Calculated properties

1. Mn2PtGe in P4/mmm: HSE12 softest optical mode frequency at q = 0 (negative if unstable) 90.22 cm-1
2. FeRh₂In in Fm3̄m, #225: GGA-PBEsol softest optical mode frequency at q = 0 (negative if unstable) 152.2 cm-1
3. Hg₄CdSeTe₄ in R3m, #160, under +3.6% shear between [112̄0] and [0001]: PET-OMat-S+D3(BJ) (machine-learned potential) softest optical mode frequency at q = 0 (negative if unstable) 13.05 cm-1
4. Cd3STe2 in Imm2: GGA-PBEsol softest optical mode frequency at q = 0 (negative if unstable) 29.96 cm-1
5. Co₄N in Pm3̄m, #221, under biaxial strain of +3% in the (111) plane: GGA-PBEsol softest optical mode frequency at q = 0 (negative if unstable) 79.58 cm-1
6. TaNb₄CN₄ in P3m1, #156: GGA-PBEsol softest optical mode frequency at q = 0 (negative if unstable) 96.44 cm-1, ab-plane electron-phonon resistivity at 300 K 15.93 micro-ohm cm, phonon-limited resistivity along the c axis at 300 K 68.99 micro-ohm cm, electron-phonon coupling constant λ 0.202, mean free path of electrons at 300 K 9.904 nm
7. 1T-PdTe₂, ε_[112̄0] = +1%, uniaxial: r²SCAN softest optical mode frequency at q = 0 (negative if unstable) 73.23 cm-1
8. NiTi martensite, ε_[100] = -1%, uniaxial: HSE softest optical mode frequency at q = 0 (negative if unstable) 164.2 cm-1
9. Zn₃TeS₂ in I2₁2₁2₁, #24, under biaxial strain of +1% in the (001) plane: r²SCAN softest optical mode frequency at q = 0 (negative if unstable) 53.15 cm-1, ⟨ε∞⟩ 8.387, static refractive index n(0) averaged over directions 2.896
10. ScSbSe in P4/nmm, #129, +4.5% axial strain along [001] at fixed cross-section: GGA-PBEsol softest optical mode frequency at q = 0 (negative if unstable) 45.26 cm-1
11. MnIrP in P-62m: GGA-PBEsol softest optical mode frequency at q = 0 (negative if unstable) 82.50 cm-1
12. NaLaHf₂O₆ in R3, #146: HSE12s softest optical mode frequency at q = 0 (negative if unstable) 82.48 cm-1
13. PS in C2/c, #15, at p = 4 GPa: vdW-DF-C09 softest optical mode frequency at q = 0 (negative if unstable) -46.37 cm-1
14. Cu2TeI6 in R-3: PET-MAD-S 1.6+D3(BJ) (machine-learned potential) softest optical mode frequency at q = 0 (negative if unstable) 35.79 cm-1
15. WRu₂Zn in Fm3̄m, #225, at p = 2.5 GPa: vdW-DF3-opt1 softest optical mode frequency at q = 0 (negative if unstable) 139.0 cm-1
16. BaZnGa in P6̄m2, #187: HISS softest optical mode frequency at q = 0 (negative if unstable) 77.52 cm-1